| crystal | symmetry | theory | average plasma frequency [eV] |
|---|---|---|---|
| NaSr2Au4 | R-3m | r²SCAN, from the Fermi surface | 3.99 |
| Ag$_3$Ti$_4$ | No. 139 | r²SCAN, from the Fermi surface | 4.07 |
| cubic perovskite BaNbO$_3$ | - | r²SCAN, from the Fermi surface | 4.69 |
| Ir$_2$Mo | No. 11 | r²SCAN, from the Fermi surface | 4.14 |